First-principles data

LDA run on tetragonal TaSiAs (P4/nmm) finished: unit cell volume = 93.06 Å³, number of formula units Z = 2, volume per atom = 15.51 Å³
PBEsol run on tetragonal OsPt4Ni3 (I4/mmm) finished: unit cell volume (Z = 2) = 211.6 Å³, volume per atom = 13.23 Å³